Task: estimate the MACE-MPA-0 (machine-learned potential) result for La2NiPdMn2Ge4 (No. 21).
Answer: conventional cell volume 381.6 Å³ and number of formula units Z 2

Q: What does r2SCAN+rVV10 give for InGeAsSe (R3m)?
A: The conventional cell volume (hexagonal axes, 12 atoms) is 320.3 Å³.

Task: estimate the GFN1-xTB (tight binding) result for Pb4MgSe2Te3 (No. 160).
Answer: conventional cell volume (hexagonal axes, 30 atoms) 810.3 Å³

Task: estimate the DFT-PBEsol result for MnNi (Amm2).
Answer: conventional cell volume 42.83 Å³ and number of formula units Z 2

Task: estimate the DFT-r2SCAN result for Al4Nb3O14 (P-1).
Answer: conventional cell volume 426.7 Å³ and number of formula units Z 2

Task: estimate the MACE-MPA-0 (machine-learned potential) result for Al2Ga3As3Sb2 (No. 160).
Answer: conventional cell volume (hexagonal axes) 779.1 Å³ and number of formula units Z 3

Task: estimate the DFT-PBEsol result for ordered In0.25Ga0.75Ni (No. 166).
Answer: conventional cell volume (hexagonal axes, 24 atoms) 305.8 Å³

Q: What does DFT-r2SCAN give for Ti2CoH6 (No. 225)?
A: The conventional cell volume (36 atoms) is 238.3 Å³.